[r2SCAN+rVV10] amorphous La38Nb34Hf28 oxide (remark: a learned potential made the glass): vibrational contribution to the entropy at 300 K = 2.65 k_B per atom, ZPVE = 63.5 meV/atom
[r2SCAN+rVV10] amorphous indium germanium tin zinc oxide (In0.62Ge0.18Sn0.13Zn0.07O1.62) (remark: a learned potential made the glass): vibrational contribution to the entropy at 300 K = 2.59 k_B per atom, ZPVE = 64.9 meV/atom
[r2SCAN meta-GGA] Fe-Co-B-Al amorphous alloy (27 at.% Co, 14 at.% B and 10 at.% Al, balance Fe) (remark: a learned potential made the glass; some cells are partly ordered): vibrational contribution to the entropy at 300 K = 3.08 k_B per atom, ZPVE = 46.4 meV/atom
[r2SCAN+rVV10] amorphous Zr50Pb25Ti25 oxide (remark: a learned potential made the glass): vibrational contribution to the entropy at 300 K = 2.60 k_B per atom, ZPVE = 64.1 meV/atom
[r2SCAN+rVV10] a-S-Sb-As (35 at.% Sb and 29 at.% As, balance S) (remark: a learned potential made the glass): vibrational contribution to the entropy at 300 K = 4.64 k_B per atom, ZPVE = 29.3 meV/atom
[r2SCAN+rVV10] amorphous boron yttrium phosphorus oxide (B0.68Y0.17P0.15O1.65) (remark: a learned potential made the glass): vibrational contribution to the entropy at 300 K = 1.72 k_B per atom, ZPVE = 115 meV/atom
[r2SCAN+rVV10] amorphous silicon aluminum boron oxide (Si0.39Al0.36B0.25O1.695) (remark: a learned potential made the glass; the cells have voids): vibrational contribution to the entropy at 300 K = 1.67 k_B per atom, ZPVE = 106 meV/atom
[r2SCAN+rVV10] amorphous P15Te50S35 (remark: a learned potential made the glass): vibrational contribution to the entropy at 300 K = 4.86 k_B per atom, ZPVE = 32.4 meV/atom
[r2SCAN+rVV10] a-C:H (43 at.% H, ρ = 2.481 g/cm³) (remark: a learned potential made the glass; the glass is under strong stress): vibrational contribution to the entropy at 300 K = 0.370 k_B per atom, ZPVE = 247 meV/atom
[r2SCAN+rVV10] amorphous zirconium tantalum titanium oxide (Zr0.54Ta0.27Ti0.19O2.135) (remark: a learned potential made the glass): vibrational contribution to the entropy at 300 K = 2.27 k_B per atom, ZPVE = 70.7 meV/atom
[r2SCAN+rVV10] a-(Zn0.76Mg0.24)O (remark: a learned potential made the glass): vibrational contribution to the entropy at 300 K = 2.66 k_B per atom, ZPVE = 60.7 meV/atom
[r2SCAN+rVV10] amorphous zinc tungsten germanium oxide (Zn0.62W0.2Ge0.18O1.58) (remark: a learned potential made the glass): vibrational contribution to the entropy at 300 K = 2.66 k_B per atom, ZPVE = 67.6 meV/atom
[r2SCAN meta-GGA] amorphous Ni50Ti50 (remark: a learned potential made the glass): vibrational contribution to the entropy at 300 K = 3.69 k_B per atom, ZPVE = 35.0 meV/atom
[r2SCAN+rVV10] amorphous tin zinc gallium oxide (Sn0.38Zn0.36Ga0.26O1.51) (remark: a learned potential made the glass): vibrational contribution to the entropy at 300 K = 2.50 k_B per atom, ZPVE = 65.9 meV/atom
[r2SCAN+rVV10] a-S-Se-Ge-Si (33 at.% Se, 25 at.% Ge and 8 at.% Si, balance S) (remark: a learned potential made the glass): vibrational contribution to the entropy at 300 K = 4.08 k_B per atom, ZPVE = 38.8 meV/atom
[r2SCAN+rVV10] a-Si18.8Y11.5Al8.1O50.5N11.1 (remark: a learned potential made the glass): vibrational contribution to the entropy at 300 K = 1.84 k_B per atom, ZPVE = 90.7 meV/atom